Simulation summary

According to r²SCAN+U+rVV10, SnTiRbCl6 in No. 5 has an average Bader volume of Rb of 29.0 Å3, an average Bader volume of Ti of 9.7 Å3, an average Bader volume of Sn of 24.1 Å3 and an average Bader volume of Cl of 33.0 Å3.
According to r2SCAN meta-GGA, Ga2AgCa2 in No. 12 (remark: metallic, and in good metals electrons carry most of the heat) has a bulk modulus divided by modulus of rigidity of 2.06, a P-wave velocity VP of 4.20 km s⁻¹, a shear-wave speed cs of 2.28 km s⁻¹, a Debye sound velocity vD of 2.54 km s⁻¹, a Debye temperature of 263 K and a theoretical minimum κL of 0.59 W/m·K.
At the r2SCAN meta-GGA level, AuO in No. 15 (300 K) shows a 50% thermal conductivity accumulation frequency of 63 cm⁻¹ and a 90% thermal conductivity accumulation frequency of 161 cm⁻¹.
At the r2SCAN meta-GGA level, GaRhZrMg in No. 216 shows a wavelength of the reflectance dip of 400 nm and a reflectance R(λ_dip) of 42 %.
According to HSE06 hybrid DFT, SrSeO3 (strontium selenite) in No. 11 has a calculated band gap of 5.15 eV.
According to r2SCAN meta-GGA, Bi4Ir2O11 in P-1 has a vibrational Helmholtz free energy at 50 K of 57 meV atom⁻¹, a vibrational Helmholtz free energy at 100 K of 55 meV atom⁻¹, a vibrational Helmholtz free energy at 200 K of 42 meV atom⁻¹, a vibrational Helmholtz free energy at 298 K of 21 meV atom⁻¹, a vibrational Helmholtz free energy at 600 K of -80 meV atom⁻¹ and a vibrational Helmholtz free energy at 1000 K of -271 meV atom⁻¹.
According to r2SCAN meta-GGA, AuRh3Y4 in No. 123 has an Y 4d orbital occupancy per atom of 2.0, a DOS-weighted average of E − EF over occupied Y 4d states of -2.51 eV, a Rh 4d orbital occupancy per atom of 8.4, a DOS-weighted average of E − EF over occupied Rh 4d states of -2.39 eV, an Au 5d orbital occupancy per atom of 9.5 and a DOS-weighted average of E − EF over occupied Au 5d states of -5.43 eV.
According to r2SCAN meta-GGA, Pd4AuAs in C2/m has a Pd 4d orbital occupancy per atom of 9.3, a DOS-weighted average of E − EF over occupied Pd 4d states of -2.76 eV, an Au 5d orbital occupancy per atom of 9.7, a DOS-weighted average of E − EF over occupied Au 5d states of -4.25 eV, an As 4s orbital occupancy per atom of 1.6 and a DOS-weighted average of E − EF over occupied As 4s states of -12.01 eV.
At the r2SCAN meta-GGA level, Al3Au4AgSr2 in No. 115 shows an electronic DOS at the Fermi energy of 0.42 per eV per atom.
At the r2SCAN meta-GGA level, La2N2S in No. 15 shows a me* at 4° from c of 0.43 m_0, a conduction-band effective mass along b of 0.64 m_0 and a me* (4° from a*) of 0.65 m_0.
At the r²SCAN+U level, Ta4Cu2O11 in No. 15 (temperature: 300) shows a r2SCAN+U BTE mean phonon thermal conductivity at 300 K neglecting phonon-isotope scattering of 2.30 W/m·K, a r2SCAN+U BTE 4ph share of heat-carrying phonon scattering at T = 300 K of 13.6 % and a MFP above which phonons contribute half of κL at 300 K from the Boltzmann transport equation with r²SCAN+U of 5.2 nm.
At the r2SCAN meta-GGA level, PtPd7Mn4 in No. 2 shows a ρ × λ (worst axis) of 18.0 ×10⁻¹⁶ Ω m².
At the DFT (PBEsol) level, CsYSe2 in P-3m1 shows a lowest Γ-point phonon frequency excluding acoustic modes (imaginary reported as negative) of 47.33 cm⁻¹, an ε∞ (isotropic average) of 5.779, a mean phonon thermal conductivity κph at a temperature of 300 K of 2.274 W/m·K, an in-plane (⊥ c) lattice thermal conductivity at 300 K of 2.683 W/m·K, a lattice thermal conductivity κL along c at 300 K of 1.455 W/m·K and a Tr(κL)/3 at 300 K with zero isotopic mass variance of 2.284 W/m·K.
According to r2SCAN meta-GGA, Sr3Pd4Ge4 in Immm has a superconducting gap Δ of 0.099 meV, a relative variation of the superconducting energy gap Δ of 140 %, a London length λL of 62 nm, a coherence length of 770 nm, a γ (with electron-phonon mass enhancement) of 17 mJ/(K² mol of formula units) and a spin-summed density of states at the Fermi energy of 0.43 per eV per atom.
According to r2SCAN meta-GGA, SnPt5Ge in No. 123 has an average Bader volume of Pt of 18.0 Å3, an average Bader volume of Sn of 13.5 Å3 and an average Bader volume of Ge of 10.9 Å3.
At the r2SCAN meta-GGA level, ZnIr3Sc4 in No. 166 shows a shear modulus of elasticity of 62.3 GPa, a Young's modulus of 164 GPa, a Poisson's ratio ν of 0.32, a mass density of 10.1 g/cc, a K of 150 GPa and a universal anisotropy index A^U of 0.37.